According to r2SCAN shifted to the HSE06 gap, N12P6SeZn4 in I-43m, no. 217 has an onset of direct absorption at 10 per μm of 6.30 eV, a direct absorption at 589 nm of 0.00 per μm and an efficiency of an ideal solar cell 0.5 μm thick by direct absorption of 0.0 %.
According to r2SCAN shifted to the HSE06 gap, the francium thallium fluoride FrTlF3 in Fm-3m, no. 225 has an onset of direct absorption at 10 per μm of 4.03 eV, a direct absorption at 589 nm of 0.00 per μm and an efficiency of an ideal solar cell 0.5 μm thick by direct absorption of 0.0 %.
At the r2SCAN+rVV10 shifted to the HSE06 gap level, the potassium barium bromide K6BaBr8 in Fm-3m, no. 225 shows an onset of direct absorption at 10 per μm of 6.46 eV, a direct absorption at 589 nm of 0.00 per μm and an efficiency of an ideal solar cell 0.5 μm thick by direct absorption of 0.0 %.
At the r2SCAN shifted to the HSE06 gap level, RbPdH2F8 in P-1 shows an onset of direct absorption at 10 per μm of 1.82 eV and an efficiency of an ideal solar cell 0.5 μm thick by direct absorption of 21.3 %.